Simulation summary

## PtIn10Se10 in Pbam, orthorhombic
r2SCAN+rVV10 results
average Bader charge of Pt: -1.25 e
average Bader charge of In: 0.96 e
average Bader charge of Se: -0.83 e

## TaAl in Cmmm, orthorhombic
r2SCAN results
450 nm reflectance: 50 %
550 nm reflectance: 58 %
633 nm reflectance: 62 %
650 nm reflectance: 63 %